With Boltzmann equation in r2SCAN, we obtain for NaGe2VO6 (C2/c) (remark: without scattering by spins) a ratio of the best direction's lattice thermal conductivity to the worst's at 300 K by the Boltzmann equation in r2SCAN of 1.50, a lattice thermal conductivity in its worst direction at 300 K by the Boltzmann equation in r2SCAN of 4.02 W/(m K) and a mean lattice thermal conductivity in r2SCAN at 300 K of 4.81 W/(m K). Calculations on Rb2NpO4 (I4/mmm) with Boltzmann equation in r2SCAN+rVV10 (remark: without scattering by spins) yield a ratio of the best direction's lattice thermal conductivity to the worst's at 300 K by the Boltzmann equation in r2SCAN of 2.66, a lattice thermal conductivity in its worst direction at 300 K by the Boltzmann equation in r2SCAN of 2.10 W/(m K) and a mean lattice thermal conductivity in r2SCAN with dispersion forces at 300 K of 4.42 W/(m K). With Boltzmann equation in r2SCAN, we obtain for Y6IrO12 (R-3) (remark: without scattering by spins) a ratio of the best direction's lattice thermal conductivity to the worst's at 300 K by the Boltzmann equation in r2SCAN of 1.26, a lattice thermal conductivity in its worst direction at 300 K by the Boltzmann equation in r2SCAN of 5.06 W/(m K) and a mean lattice thermal conductivity in r2SCAN at 300 K of 5.49 W/(m K). Calculations on La2Hf2O5S2 (I4/mmm) with Boltzmann equation in r2SCAN yield a ratio of the best direction's lattice thermal conductivity to the worst's at 300 K by the Boltzmann equation in r2SCAN of 2.45, a lattice thermal conductivity in its worst direction at 300 K by the Boltzmann equation in r2SCAN of 4.86 W/(m K), a mean width of the phonons, as a share of their frequency, in r2SCAN at 300 K of 1.6 % and a mean lattice thermal conductivity at 300 K by the Boltzmann equation in r2SCAN of 9.55 W/(m K).